Simulation summary

| Formula | Symmetry | Theory | Result |
|---|---|---|---|
| LiAsF6 (lithium hexafluoroarsenate) | R-3 | r2SCAN+rVV10 | unit cell volume (hexagonal axes) 263.8 Å³; number of formula units Z 3 |
| ZnBa2 | I4/mmm | r2SCAN | unit-cell volume (6 atoms) 262.3 Å³ |
| NpLiBr5 | C2/c | r2SCAN+rVV10 | unit cell volume 943.0 Å³; number of formula units Z 4 |
| AlPb2TaO6 | Pmm2 | r2SCAN | unit cell volume 122.5 Å³; number of atoms in the cell 10 |